DFT results

Q: What does PBEsol+DMFT give for CoPtNi$_{3}$ (space group R3m)?
A: The electronic heat capacity coefficient γ is 76.65 mJ/(mol K²).

Task: estimate the PBEsol+DMFT result for a (0001)-oriented slab of CrCo$_{3}$ (thickness ≈ 8 Å, Fe substituted for the outermost Co).
Answer: electronic heat capacity coefficient γ 42.84 mJ/(mol K²)